DFT results

* MnLi2Cl4 [No. 65]: WC unit cell volume (14 atoms) 268.8 Å³
* BaLaYSnOS [P4/nmm]: r2SCAN+rVV10 unit-cell volume 322.4 Å³, number of formula units Z 2
* RuRh2Pt6 [C2/m]: GGA-PBEsol cell volume V 261.5 Å³, number of formula units Z 2
* BaO2H2 [No. 9]: r²SCAN unit cell volume 246.2 Å³, number of atoms in the cell 20